Computed values

SrCu2TiSe4 (space group Ama2) by DFT-PBE => unit-cell volume (32 atoms) 787.7 Å³
Mg₂Zr₂Ti (space group I4/mmm) by DFT (r2SCAN) => unit-cell volume (Z = 2) 217.5 Å³
Hf₂TiSiO₈ (space group I4̄m2) by DFT (r2SCAN) => unit-cell volume (Z = 2) 273.0 Å³
AlWCN (space group P3m1) by DFT-PBEsol => unit-cell volume 46.92 Å³, number of atoms in the cell 4